Calculated properties

formula  space group  case  method  electron effective mass m* [m0]
SrHgF₄  P4/mmm, No. 123  1 + 1 superlattice  PBEsol  0.49